LAK run on LaPd2Si2 (I4/mmm) finished: unit cell volume = 189.5 Å³, number of atoms in the cell = 10, volume per atom = 18.95 Å³
r2SCAN meta-GGA run on Nb2Mo3Ru3 (Cmmm) finished: unit cell volume = 247.8 Å³, number of atoms in the cell = 16
PET-OMat-S (machine-learned potential) run on Al2B2P3Sb (R3m) finished: unit cell volume (hexagonal axes, Z = 3) = 431.3 Å³
GGA-PBE run on GaAlN2 (Pm) finished: volume of the unit cell = 179.6 Å³, number of atoms in the cell = 16
HSE06 hybrid DFT run on SrTiF6 (R-3m) finished: volume of the unit cell (hexagonal axes) = 317.1 Å³, number of atoms in the cell = 24, volume per atom = 13.21 Å³
PET-OMat-S (machine-learned potential) run on Pb2SeTe (P4/nmm) finished: unit cell volume = 262.4 Å³, number of formula units Z = 2, volume per atom = 32.80 Å³
MEAM (force field) run on Cr2Fe (P-3m1) finished: unit cell volume = 35.70 Å³, number of atoms in the cell = 3
SevenNet-0 (machine-learned potential) run on BaCd4GeSi2 (P4/mmm) finished: conventional cell volume (8 atoms) = 192.8 Å³
GGA-PBEsol run on hexagonal Na3P (P63/mmc) finished: cell volume V (Z = 2) = 184.6 Å³, volume per atom = 23.08 Å³
r2SCAN+U run on NbV7O8 (C2/m) finished: conventional cell volume (Z = 2) = 325.8 Å³
GGA-PBEsol run on Cr3N2 (R-3m) (remark: doubtful) finished: cell volume V (hexagonal axes) = 136.9 Å³, number of formula units Z = 3, volume per atom = 9.127 Å³
r2SCAN+rVV10 run on Na2ScBr4F (P4/mmm) finished: cell volume = 215.4 Å³, number of atoms in the cell = 8
r2SCAN+U run on Na2CrCl4 (Ibam) finished: unit cell volume = 666.4 Å³, number of atoms in the cell = 28, volume per atom = 23.80 Å³
MACE-MPA-0 (machine-learned potential) run on Cu3Au5 (I4/mmm) finished: volume of the conventional unit cell (Z = 2) = 256.3 Å³, volume per atom = 16.02 Å³
GGA-PBE run on anatase HfO2 (I41/amd) finished: unit cell volume (12 atoms) = 169.7 Å³
r2SCAN meta-GGA run on Ti3N7 (I4/mmm) finished: conventional cell volume (20 atoms) = 232.8 Å³, volume per atom = 11.64 Å³
r2SCAN meta-GGA run on Gd4SiS3 (I4/mmm) finished: volume of the unit cell (16 atoms) = 366.6 Å³
r2SCAN+rVV10 run on GaAlS3 (Cc) finished: unit cell volume (Z = 4) = 428.4 Å³
GGA-PBEsol run on CdHgO2 (C2/m) finished: unit cell volume = 131.6 Å³, number of formula units Z = 2
PET-OMat-S (machine-learned potential) run on LaLuH6 (R-3m) finished: cell volume V (hexagonal axes, 24 atoms) = 224.1 Å³
GGA-PBEsol run on TaRuFeZn (F-43m) finished: cell volume V = 215.6 Å³, number of formula units Z = 4
GGA-PBE run on trigonal Te (P3121) finished: unit-cell volume = 103.9 Å³, number of atoms in the cell = 3
r2SCAN meta-GGA run on ZnBi2O6 (Pnnm) finished: conventional cell volume = 242.2 Å³, number of atoms in the cell = 18
r2SCAN meta-GGA run on In6PAs5 (R3) finished: cell volume V (hexagonal axes, 36 atoms) = 1008 Å³